Calculated properties

According to r²SCAN, trigonal Ca2In3Ga [P3m1] has an electrons per atom (filled shells, Ga 4p) of 2.6 and a band centre from the Fermi level (filled shells, Ga 4p) of -2.76 eV.

At the r²SCAN+U level, monoclinic K2CuUCl8 [P2/m] shows a quadrupole coupling size (Cu) of 26.2 MHz and a highest NQR line (Cu) of 13.1 MHz.

At the PBEsol level, trirutile CuTa2O6 shows a calculated band gap of 0.0 eV. In the lab, CuTa2O6 (phase not stated) shows a band gap of 2.4 eV.

At the r²SCAN level, 119Sn Mössbauer spectroscopy of orthorhombic Sr2ZnSnS5 [Cmc21] shows an isomer shift against CaSnO3 or SnO2 (Sn) of 1.18 mm/s, a quadrupole splitting (Sn) of 0.71 mm/s, a field gradient Vzz (Sn) of -8.42 ×10²¹ V/m² and a field gradient's asymmetry (Sn) of 0.36.

According to r²SCAN+U, monoclinic PbNi3(P2O7)2 [P21/c] has a distance to the next valence band of its spin of 0.07 eV.

According to r²SCAN, monoclinic Pd2Pt3In2 [C2/m] has a shear modulus of 36.6 GPa, a Young's modulus of 103 GPa, a Poisson ratio of 0.40, a density of 14.8 g/cm³, a hydrostatic bulk modulus of 176 GPa and a universal anisotropy index of 1.8.

According to r²SCAN+rVV10, Rb2CeI6 [P21/c] has an energy above hull of 20 meV/atom, a cohesive energy of 3.16 eV/atom, a density of 4.44 g/cm³ and a formation energy with spin-orbit coupling of -1.514 eV/atom.

According to r²SCAN, rhombohedral MnZr2TiS6 [R3] has a mean Bader basin volume (Mn) of 11.3 Å³, a mean Bader basin volume (Zr) of 12.7 Å³, a mean Bader basin volume (Ti) of 10.2 Å³ and a mean Bader basin volume (S) of 25.9 Å³.

At the r²SCAN+U level, Yb2NpO6 [P42/mnm] shows a formation energy of -3.3 eV/atom.

At the r²SCAN+rVV10 level, monoclinic BaTeO3 [P21/c] shows a field gradient Vzz (Ba) of 10.6 ×10²¹ V/m², a field gradient's asymmetry (Ba) of 0.68, a quadrupole coupling size (Ba) of 60.6 MHz, a highest NQR line (Ba) of 32.6 MHz, a field gradient Vzz (Te) of -46.7 ×10²¹ V/m² and a field gradient's asymmetry (Te) of 0.14.

According to r²SCAN+rVV10, monoclinic NH4CH2NS2 [Cc] has an electron mass (at 14° from a) of 1.4 m_e, an electron mass (at 14° from the normal to the ab plane) of 2.1 m_e and an electron mass (along b) of 3.1 m_e.

At the PET-OMAD-S+D3(BJ) (machine-learned potential) level, monoclinic In2Ga2SSe3 [Pm] shows a bulk modulus of 36 GPa.